First-principles data

## SrFeOSe (Pnma, #62)
r2SCAN results
electron effective mass along a: 1.4 m₀
electron m* (∥ b): 3.5 m₀
me*[001]: 6.5 m₀

## NH4PH2Se2 (Cmme, #67)
r²SCAN+rVV10 results
electron m* (∥ b): 0.14 m₀
electron effective mass along a: 2.4 m₀
me*[001]: 3.7 m₀

## C12H15BrN2O2 (P21/m, #11)
r²SCAN+rVV10 results
electron m* (∥ b): 6.3 m₀
electron effective mass along a: 9.1 m₀

## NaCaDyF6 (P3, #143)
r2SCAN results
me* in the ab plane: 0.57 m₀
me*[001]: 0.62 m₀

## SnV2Br6 (C2/m, #12)
r²SCAN+U+rVV10 results
electron m* (∥ b): 1.0 m₀
electron effective mass along a: 1.3 m₀
electron effective mass perpendicular to the ab plane: 15 m₀

## ZnPtO3 (R-3)
r2SCAN results
me* in the ab plane: 1.5 m₀
me*[001]: 1.0 m₀

## LaBiO2Se (P21/m)
r2SCAN results
electron m* (∥ b): 0.51 m₀
effective mass of conduction electrons along a direction inclined 4° to the reciprocal lattice vector a*: 1.2 m₀
electron effective mass at 4° from the c axis: 2.1 m₀

## Ag2CoAlF7 (P-1, #2)
r²SCAN+U results
effective mass of electrons at an angle of 36° to the crystallographic a axis: 0.55 m₀
electron effective mass at 42° from the b axis: 0.59 m₀
electron effective mass at 31° from the normal to the ac plane: 0.59 m₀

## C16H10Br2F4N6O2 (P-1, #2)
r²SCAN+rVV10 results
effective mass of electrons at an angle of 2° to the crystallographic a axis: 1.5 m₀
electron effective mass at 9° from the normal to the ac plane: 6.6 m₀

## ZrMoO4 (I41/amd)
r²SCAN+U results
me* in the ab plane: 0.78 m₀
me*[001]: 8.6 m₀

## MgInRhO4 (P4122, #91)
r2SCAN results
me* in the ab plane: 0.72 m₀
me*[001]: 5.5 m₀

## CsAgPtBr6 (P312)
r²SCAN+rVV10 results
me* in the ab plane: 4.8 m₀
me*[001]: 5.2 m₀

## C22H28F2O9 (C2, #5)
r²SCAN+rVV10 results
electron m* (∥ b): 0.86 m₀

## ThPuO4 (R-3m, #166)
r2SCAN results
me* in the ab plane: 5.3 m₀

## Bi2WO6 (Cmc21)
r2SCAN results
me*[001]: 0.65 m₀
electron m* (∥ b): 2.1 m₀

## LaMnGeO5 (P-1, #2)
r²SCAN+U results
electron effective mass at 3° from the c axis: 1.1 m₀
electron effective mass at 19° from the b axis: 10 m₀

## Cs2GaP3O10 (P21/c, #14)
r2SCAN results
electron effective mass at 19° from the c axis: 0.48 m₀
electron m* (∥ b): 0.51 m₀
effective mass of conduction electrons along a direction inclined 19° to the reciprocal lattice vector a*: 0.54 m₀

## NaCoZrSe3 (P21/m, #11)
r2SCAN results
electron m* (∥ b): 0.32 m₀
electron effective mass perpendicular to the bc plane: 0.66 m₀
me*[001]: 2.0 m₀

## C16H19ClFN (P-1, #2)
r²SCAN+rVV10 results
electron effective mass at 13° from [111]: 2.7 m₀
electron effective mass at 26° from [11−1]: 6.6 m₀
electron effective mass at 8° from [1−10]: 17 m₀

## NaNpO2(AsO4) (P-1, #2)
r2SCAN results
electron effective mass at 11° from [011]: 2.8 m₀
electron effective mass at 23° from [1−11]: 4.7 m₀
effective mass of conduction electrons along a direction inclined 17° to the reciprocal lattice vector a*: 9.9 m₀

## C5H9N2O4P (P21, #4)
r²SCAN+rVV10 results
electron m* (∥ b): 3.1 m₀

## PrHoS3 (Cmcm, #63)
r2SCAN results
electron effective mass along a: 0.41 m₀
me*[001]: 0.67 m₀
electron m* (∥ b): 0.67 m₀

## alpha-tetraphosphorus tetrasulfide
r²SCAN+rVV10 results
electron effective mass at 4° from [10−1]: 1.3 m₀
electron effective mass at 2° from [101]: 1.9 m₀
electron m* (∥ b): 2.8 m₀

## Sr4Mg3F14 (P-62m)
r2SCAN results
me* in the ab plane: 0.56 m₀
me*[001]: 0.52 m₀